DFT results

## GeO2 [P42/mnm], Hf migration by the interstitial mechanism, rutile, charge +4
HSE06 results
remark: In r2SCAN a form with the displaced host atom further from the guest, or the host further rearranged, lies up to 0.7 eV below the lowest compact form
migration barrier (along [0 0 1]): 1.94 eV

## Ge3SSc8Te4 [R-3m, no. 166]
r2SCAN results
electrons per atom (filled shells, Sc 3d): 1.8
band centre from the Fermi level (filled shells, Sc 3d): -2.65 eV
electrons per atom (filled shells, Ge 4s): 1.4
band centre from the Fermi level (filled shells, Ge 4s): -8.63 eV
electrons per atom (filled shells, Ge 4p): 3.4
band centre from the Fermi level (filled shells, Ge 4p): -2.15 eV